[DFT-r2SCAN] La2FeRu3 in R-3m: density = 9.46 g/cm³
[r2SCAN+rVV10] triclinic C14H15Br2NO in P-1: mean C Bader volume = 8.9 Å^3, mean H Bader volume = 6.4 Å^3, mean O Bader volume = 18.3 Å^3, mean N Bader volume = 10.2 Å^3, mean Br Bader volume = 34.6 Å^3